{"compound": "DyTm3O6", "space_group": "No. 206", "method": "r2SCAN, harmonic", "r2SCAN ratio of the top to the bottom of the first phonon gap (1 if gapless)": 1.2, "phonon zero-point energy computed with the r2SCAN functional [meV atom⁻¹]": 58.3, "r2SCAN vibrational entropy at 298 K [J/(mol K)]": 219}